Simulation summary

DFT (r2SCAN) predicts that ZnMn4S8 (#216) has a shear modulus of 28.3 GPa, an elastic modulus of 73.9 GPa, a Poisson's ratio of 0.31, a D_calc of 3.71 g/cm3, a bulk modulus of elasticity of 63.6 GPa and an elastic anisotropy index Aᵁ of 0.93.
r2SCAN+rVV10 and r2SCAN gives boron monosulfide (#164) an average ħω_LO of 84 meV.
DFT (r2SCAN) gives ordered MgS0.25Se0.25Te0.5 (#160) an enthalpy of formation of -1.26 eV atom⁻¹.
hybrid DFT (HSE06) predicts that CaZn2(O2)(PO4)2 (Pbcn) has a maximum absolute site-projected moment within O spheres of 0.56 μ_B.
DFT (r2SCAN) gives a defect pair of a Ti substitutional on Hf and an Y substitutional on Zr (TiHf–YZr) in ordered Hf0.5Zr0.5O2 (#7) (ordered alloy phase) (remark: the host may rearrange around Ti_Hf–Y_Zr(+1)) a transition level ε(+1/0) measured from the VBM of -0.06 eV.
DFT (r2SCAN) gives the terbium niobate(110) surface (#15) (outermost layer TbO, subsurface O, from the bulk band edges) (remark: 4f levels left out) an E_vac − E_CBM of 1.47 eV.
r2SCAN+rVV10 predicts that C6H12PN3S (#160) has an energy above the hull (EAH) of 201 meV/atom, a cohesive energy per atom of 4.24 eV atom⁻¹ and a D_calc of 1.57 g/cm3.
DFT (r2SCAN) gives Hf2TlC (#194) a CIELAB lightness of 78, a CIELAB a* of -2, a CIELAB yellow-blue coordinate b* of 5 and a chroma C* of 5.